- Lu5Sn3 (P63/mcm, hexagonal): vdW-DF-cx density of states within about 0.4 eV of the Fermi level 0.551 states/eV per atom
- Hf3Zr3CoGa2 (P-62m, hexagonal): r2SCAN net spin moment (with spin-orbit coupling) 0.74 μB per formula unit
- CaP4 (P21/c), (001) surface, ending in half a plane of Ca over P: r2SCAN tensile surface stress averaged over directions 0.8 N/m
- NbPd2Al (P4/mmm): LDA density of states within about 0.2 eV of the Fermi level 0.577 states/eV per atom, mean Fermi velocity 4.788 10⁵ m/s, shear modulus (Hill average) 84.71 GPa, Young's modulus (Hill average) 223.9 GPa, elastic constant C11 315.1 GPa, elastic constant C12 127.5 GPa